CaBiTe3 in C2/m by HSE06 (remark: doubtful: it relaxed to a cell whose proportions differ from the given one's by over 8%) -> lowest optical phonon at the zone centre (negative if imaginary) 33.38 cm⁻¹
VCr5Ga2 in P-4m2 by HSE06 -> theoretical band gap 0.00 eV
BaMgPtAg in R3m by r2SCAN -> unscreened plasma energy of free electrons 3.93 eV, least unscreened plasma energy over polarisations 2.77 eV, lowest plasmon 6.17 eV, plasmonic quality −ε1/ε2 at 633 nm 0.58, sunlight absorbed by an opaque piece 43 %, daylight through a 10 nm film 46 %
CsTlSO4 in Cmcm by r2SCAN -> field gradient Vzz (S) 0.64 ×10²¹ V/m², field gradient's asymmetry (S) 0.76, quadrupole coupling size (S) 1.07 MHz, highest NQR line (S) 0.586 MHz
Zr4TiSiSb2 in I4/mcm by r2SCAN -> states at Fermi level with spin-orbit coupling 0.68 per eV per atom
2H-SiC in P63mc, neutral missing silicon atom, silicon chemical potential at its upper limit by r2SCAN -> unrelaxed formation energy 8.39 eV, change of net moment 0.0 μB
RbSn2Br5(102) slab in I4/mcm, top layer Sn, then Br by r2SCAN+rVV10 -> tensile surface stress averaged over directions 0.0 N/m
Mg(VO)2(PO4)2 in P21/c by r2SCAN+U -> vibrational free energy (50 K) 92 meV/atom, vibrational free energy (100 K) 91 meV/atom, vibrational free energy (200 K) 85 meV/atom, vibrational free energy (298 K) 73 meV/atom, vibrational free energy (600 K) 5 meV/atom, vibrational free energy (1000 K) -136 meV/atom
GeSb2Te4 in R3m, neutral Ge vacancy, Ge-rich by r2SCAN+rVV10 -> unrelaxed formation energy 0.73 eV, change of net moment 0.0 μB
BaCaSn in Pnma by HSE06 + spin-orbit coupling -> undoped Seebeck coefficient (c, 300 K) -945 μV/K, undoped Seebeck coefficient (c, 600 K) -521 μV/K, undoped Seebeck coefficient (c, 900 K) -374 μV/K
Ba2ReO5 in Pnma by r2SCAN -> rms displacement at 298 K (O, a) 0.107 Å, rms displacement at 298 K (O, b) 0.112 Å, rms displacement at 298 K (O, c) 0.105 Å
ScWMoO6 in P-31c, at 600 K by r2SCAN+U -> lattice thermal conductivity within one 100 nm grain (a) 3.6 W/(m K), lattice thermal conductivity within one 100 nm grain (b) 3.6 W/(m K), lattice thermal conductivity within one 100 nm grain (c) 3.3 W/(m K)
MgZn3SeTe3 in R3m by evGW0@r2SCAN -> theoretical band gap 2.75 eV
Cs3BiSe3 in P213 by r2SCAN+rVV10 and r2SCAN -> largest longitudinal e 0.01 C/m², largest longitudinal d 1.0 pC/N, largest shear d 1.7 pC/N, size of hydrostatic d 0.0 pC/N, largest longitudinal g 14.6 mV m/N, largest thickness coupling k2 0.0 %
MgPt3Si2 in C2/m by r2SCAN -> mean Bader basin volume (Mg) 6.2 Å³, mean Bader basin volume (Pt) 22.7 Å³, mean Bader basin volume (Si) 11.0 Å³
BaSe3 in P-421m by r2SCAN+rVV10 -> energy of formation -1.27 eV/atom